At the DFT-r2SCAN level, Pd4In3 (space group R-3) (+2.25% uniaxial strain along [1-100], other dimensions held) shows a density of states within about 0.4 eV of the Fermi energy of 0.347 states/eV per atom, a strain energy per atom of 4.417 meV atom⁻¹ and a σ (uniaxial, tension positive) of 3.409 GPa.
At the optB88-vdW level, Re at the Fe position in FeSi (iron monosilicide) (space group Pm-3m) (1 out of 16) shows a density of states within about 0.4 eV of the Fermi energy of 0.273 states/eV per atom.
According to HSEsol, V substituting for Zr (site 3 of 3) in Zr3TaWC5 (space group R3m) (1 in 12) has a density of states within about 0.4 eV of the Fermi energy of 0.177 states/eV per atom.
At the DFT (LDA) level, Ti2CO (space group P4/mmm) shows a density of states within about 0.4 eV of the Fermi energy of 0.464 states/eV per atom.
According to DFT-r2SCAN, Sn<sub>2</sub>GaSb (space group I-42d) has a density of states within about 0.4 eV of the Fermi energy of 0.063 states/eV per atom.
According to DFT-PBEsol, CrTa<sub>11</sub> (space group Cmmm) (+0.8% equibiaxial strain in (100)) has a density of states within about 0.4 eV of the Fermi energy of 1.251 states/eV per atom, a strain energy per atom of 1.837 meV atom⁻¹ and an average of the two in-plane principal stresses (tension taken as positive) of 2.247 GPa.
According to DFT-r2SCAN, Sr3Al2Si2 (space group C2/m) has a density of states within about 0.4 eV of the Fermi energy of 0.288 states/eV per atom.
According to r2SCAN+rVV10, Ga at the Pt position in Ni<sub>9</sub>Pt<sub>2</sub>Fe (space group P4/mmm) (1 out of 8) has a density of states within about 0.4 eV of the Fermi energy of 0.864 states/eV per atom, an electron spin polarization in an energy window around E<sub>F</sub> of -63.41 %, a net μ<sub>spin</sub> per cell of 41.28 μB and a largest atomic spin magnetic moment of 3.198 μB.
At the DFT-r2SCAN level, W at the Zr position in Bi<sub>2</sub>FeZr<sub>3</sub>Sc<sub>3</sub> (space group P-62m) (W doping level: 11.1%) (remark: doubtful: the cells may differ in a second way, such as a distortion that only some of them made, so their differences needn't come from the stated change) shows a density of states within about 0.4 eV of the Fermi energy of 0.909 states/eV per atom.
At the DFT (LDA) level, Zn2Ga2Sn2Sb5As (space group C2) shows a density of states within about 0.4 eV of the Fermi energy of 0.139 states/eV per atom.
At the DFT-PBEsol level, MnGaLi<sub>2</sub>Se<sub>4</sub> (space group P2/m) (↑↓↑↓ spin stacking of (010) planes) shows a density of states within about 0.4 eV of the Fermi energy of 0.367 states/eV per atom, a largest atomic spin magnetic moment of 3.256 μB and an energy relative to the FM-initialized state of 104.1 meV per Mn atom.
According to MS-PBEl, GaAl<sub>2</sub>Ag<sub>3</sub>Au<sub>3</sub>Y<sub>3</sub> (space group Imm2) has a density of states within about 0.4 eV of the Fermi energy of 0.366 states/eV per atom.